Calculated properties

La8Ir3Te4S in R-3m was studied in r2SCAN+rVV10, where its La 5d PDOS at EF (states/eV/La atom) equals 1.00, its La 4f PDOS at EF (states/eV/La atom) equals 0.095, its Ir 5d PDOS at EF (states/eV/Ir atom) equals 0.14, its Te 5s PDOS at EF (states/eV/Te atom) equals 0.012, its Te 5p PDOS at EF (states/eV/Te atom) equals 0.14 and its S 3p PDOS at EF (states/eV/S atom) equals 0.11. tetragonal Ru2HfAl in P4/mmm was studied in DFT-r2SCAN, where its Ru 4d PDOS at EF (states/eV/Ru atom) equals 0.53, its Hf 5d PDOS at EF (states/eV/Hf atom) equals 0.28 and its Al 3p PDOS at EF (states/eV/Al atom) equals 0.29. hexagonal Ca3WN3 in P6_3/m was studied in DFT-r2SCAN, where its Ca 3d PDOS at EF (states/eV/Ca atom) equals 0.33, its W 5d PDOS at EF (states/eV/W atom) equals 0.38 and its N 2p PDOS at EF (states/eV/N atom) equals 0.067. Within DFT-r2SCAN, monoclinic Pd2Au5In4 in P2/m is found to have a Pd 4d PDOS at EF (states/eV/Pd atom) of 0.14, an Au 5d PDOS at EF (states/eV/Au atom) of 0.061, an In 5s PDOS at EF (states/eV/In atom) of 0.069 and an In 5p PDOS at EF (states/eV/In atom) of 0.25. Within DFT-r2SCAN, tetragonal RuCuSn4 in I4/mcm is found to have a Ru 4d PDOS at EF (states/eV/Ru atom) of 0.57, a Cu 3d PDOS at EF (states/eV/Cu atom) of 0.25, a Sn 5s PDOS at EF (states/eV/Sn atom) of 0.069 and a Sn 5p PDOS at EF (states/eV/Sn atom) of 0.35. cubic Ta3Ir in Pm-3n was studied in DFT-r2SCAN, where its Ta 5d PDOS at EF (states/eV/Ta atom) equals 0.28 and its Ir 5d PDOS at EF (states/eV/Ir atom) equals 0.20. Within DFT-r2SCAN, cubic La3Pd6Ag2 in Im-3m is found to have a La 5d PDOS at EF (states/eV/La atom) of 0.28, a La 4f PDOS at EF (states/eV/La atom) of 0.027, a Pd 4d PDOS at EF (states/eV/Pd atom) of 0.050 and an Ag 4d PDOS at EF (states/eV/Ag atom) of 0.024. tetragonal YRu2Al2B in P4/mmm was studied in DFT-r2SCAN, where its Y 4d PDOS at EF (states/eV/Y atom) equals 0.64, its Ru 4d PDOS at EF (states/eV/Ru atom) equals 0.45, its Al 3p PDOS at EF (states/eV/Al atom) equals 0.25 and its B 2p PDOS at EF (states/eV/B atom) equals 0.12.